RhRbCs$_{3}$O$_{4}$ (No. 8)
functional: GGA-PBEsol
volume of the unit cell: 414.0 Å³
number of atoms in the cell: 18

Rh$_{4}$Mg$_{4}$Ca$_{3}$ (No. 71)
functional: r²SCAN
volume of the unit cell (22 atoms): 449.2 Å³

ordered ZrS$_{0.5}$Se$_{1.5}$ (No. 156)
functional: PBE+D3(BJ)
volume of the unit cell (12 atoms): 284.1 Å³

Ga$_{5}$NP$_{4}$ (No. 160)
functional: r²SCAN+SOC
volume of the unit cell (hexagonal axes, Z = 3): 553.0 Å³

Mn$_{2}$KAsS (No. 107)
functional: r²SCAN
volume of the unit cell (Z = 2): 229.1 Å³
volume per atom: 22.91 Å³

PdBeSe$_{2}$ (No. 131)
functional: r²SCAN
volume of the unit cell (Z = 2): 155.5 Å³

Sn$_{6}$Li$_{5}$ (No. 71)
functional: r²SCAN+rVV10
volume of the unit cell: 455.2 Å³
number of formula units Z: 2

CdRh$_{3}$Hf$_{2}$ (No. 164)
functional: r²SCAN
volume of the unit cell: 100.0 Å³
number of atoms in the cell: 6